[DFT-r2SCAN] trigonal Ba1 O3 Sr2 (No. 164), (10-12)-oriented surface: surface ionization energy = 3.56 eV
[DFT-r2SCAN] LaTiN2 (Pmmn): colour CIELAB (L*) = 55, colour CIELAB (a*) = 22, colour CIELAB (b*) = 5, colour CIELAB (C*) = 23
[r2SCAN+rVV10] monoclinic C6H6N4S4 (No. 15): electrons per atom (filled shells, C 2p) = 2.6, band centre from the valence band top (filled shells, C 2p) = -4.59 eV, electrons per atom (filled shells, H 1s) = 0.6, band centre from the valence band top (filled shells, H 1s) = -4.36 eV, electrons per atom (filled shells, N 2p) = 3.3, band centre from the valence band top (filled shells, N 2p) = -3.41 eV
[r2SCAN+U] cubic Fe4 La1 Mn3 O12 (No. 204): density = 5.67 g/cm³, energy above competing phases = 8 meV/atom
[r2SCAN with HSE06's shift] amorphous Sb40Se60 (remark: a learned potential made the glass; this method failed a lab check: Tauc gap, between like materials): computed Tauc gap = 1.43 eV
[DFT-r2SCAN] Hf2TaIn (P4/mmm): colour CIELAB (L*) = 73, colour CIELAB (a*) = 2, colour CIELAB (b*) = -2, colour CIELAB (C*) = 3
[r2SCAN with HSE06 band edges] stannite Cu2ZnGeSe4, F_{Se}, in the growth regime where the defect forms most readily: formation energy with Fermi level in mid gap = 1.55 eV
[r2SCAN+rVV10] Fm-3m MgSe(100) on top of I4_1/a CaZnF4(001): work of separation = 1.19 J/m², shortest distance across = 1.97 Å, interface dipole = -0.45 eV
[DFT-r2SCAN] orthorhombic Ag5 La2 Zn5 (No. 47): unscreened plasma energy of free electrons = 4.54 eV, least unscreened plasma energy over polarisations = 4.23 eV, lowest plasmon = 10.25 eV, plasmonic quality −ε1/ε2 at 633 nm = 0.70, sunlight absorbed by an opaque piece = 33 %, daylight through a 10 nm film = 33 %
[a fit to the RPA's screening (on r2SCAN's bands)] cubic Cd1 S8 Zn7 (No. 216): inverse range of the screening = 1.27 Å⁻¹
[r2SCAN+rVV10] HgGaI (P3m1): formation energy = -0.16 eV per atom
[DFT-HSE06] monoclinic B1 Cu1 S1 Se1 (No. 9), under 4 GPa: lattice constant a = 7.244 Å, lattice constant b = 7.241 Å, lattice constant c = 5.749 Å, density = 5.148 g/cm³, mean distance to the nearest neighbour = 2.036 Å, shortest distance from Se to its first shell of neighbours = 2.054 Å
[HSE06 with spin–orbit coupling] Ge/Si interface on a (001) Si0.25Ge0.75 substrate: electron barrier from the first layer into the second = -0.727 eV, hole barrier from the first layer into the second = 0.651 eV, computed first layer's gap = 0.704 eV, computed second layer's gap = 0.627 eV [experiment: the interface of Si with Ge: conduction band offset = 0.12 eV (Si's edge is the higher, 298 K, n-n heterojunction, Ge grown on cleaved Si, capacitance-voltage), valence band offset = 0.4 eV (Ge's edge is the higher, inferred from common Al2O3 conduction band reference, not a direct heterojunction, internal photoemission)]
[DFT-HSE06] BaPt2Zn2 (I4/mmm): lowest optical phonon at the zone centre (negative if imaginary) = 64.10 cm⁻¹
[r2SCAN+rVV10] monoclinic C16H19NO3S (No. 4): electrons per atom (filled shells, N 2p) = 3.5, band centre from the valence band top (filled shells, N 2p) = -4.35 eV, electrons per atom (filled shells, S 3p) = 1.5, band centre from the valence band top (filled shells, S 3p) = -7.31 eV
[DFT-r2SCAN] hexagonal Ge1 La2 Pd2 Sb1 (No. 187): permittivity at 633 nm (ε1) = -0.94, permittivity at 633 nm (ε2) = 9.6
[r2SCAN+rVV10] rhombohedral Cu3 Nb1 Se1 Te3 (No. 160) (remark: without LO-TO splitting): highest zone-center phonon frequency = 300 cm⁻¹
[HISS] orthorhombic Al1 Mo1 V2 (No. 71) (remark: doubtful: it relaxed to a cell whose proportions differ from the given one's by over 8%): computed band gap = 0.00 eV
[DFT-r2SCAN] orthorhombic N4 Ta3 (No. 65): density = 12.39 g/cm³, energy above competing phases = 150 meV/atom, cohesive energy = 7.31 eV/atom, states at Fermi level = 0.30 per eV per atom
[DFT-r2SCAN] Ca3SiO (Imma), (110) surface, ending in half a plane of CaSi over Ca: surface energy = 1.13 J/m²
[DFT-r2SCAN] Cr2AgS4 (C2/m), (001) surface, 10.5 Å film (remark: doubtful): work function = 5.21 eV
[DFT-HSE06] orthorhombic Cu2 Ge1 Hg1 Se2 Te2 (No. 42): volume = 26.1 Å³ per atom
[DFT-r2SCAN] B2 FeRh: reflectance (450 nm) = 59 %, reflectance (550 nm) = 56 %, reflectance (633 nm) = 56 %, reflectance (650 nm) = 57 %
[TM] VRh3 (Pm-3m), +0.8% biaxial strain in the (111) plane: density of states within about 0.2 eV of the Fermi level = 0.585 states/eV per atom, mean Fermi velocity = 4.796 10⁵ m/s, energy relative to the unstrained cell = 2.980 meV/atom, mean in-plane stress, positive in tension = 4.656 GPa
[vdW-DF3-opt2] zinc-blende HgTe, (110) biaxial strain, ε = +0.5%: energy relative to the unstrained cell = 0.280 meV/atom, mean in-plane stress, positive in tension = 0.273 GPa
[DFT-r2SCAN] rhombohedral Mg2 S1 Se1 (No. 166): electron mass (in the ab plane) = 0.33 m_e, electron mass (along c) = 0.34 m_e
[DFT-PBEsol] orthorhombic Ir1 Ni1 W2 (No. 25), uniaxial [100] strain of -3%: lowest optical phonon at the zone centre (negative if imaginary) = 93.57 cm⁻¹
[r2SCAN+rVV10] tetragonal K4 Te4 Zr1 (No. 137): quadrupole coupling size (Zr) = 5.52 MHz, highest NQR line (Zr) = 1.66 MHz, field gradient Vzz (Te) = 2.97 ×10²¹ V/m², field gradient's asymmetry (Te) = 0.88
[RPBE] cubic Ge3 Sc4 (No. 220), (100)-oriented surface: adsorption energy of C by RPBE = 1.71 eV
[optB88-vdW] orthorhombic Sc1 Ti1 (No. 51): computed band gap = 0.00 eV
[r2SCAN with spin–orbit coupling] trigonal Fe8 Mo1 W3 (No. 156): orbital moments (spins along c, Mo) = -0.017 μB, orbital moments (spins along a, Mo) = -0.020 μB
[DFT-r2SCAN] rhombohedral B9 Ba1 Na1 O15 (No. 161): electrons per atom (filled shells, Ba 5p) = 6.0, band centre from the valence band top (filled shells, Ba 5p) = -10.00 eV, electrons per atom (filled shells, B 2p) = 1.1, band centre from the valence band top (filled shells, B 2p) = -4.74 eV, electrons per atom (filled shells, O 2p) = 4.9, band centre from the valence band top (filled shells, O 2p) = -2.85 eV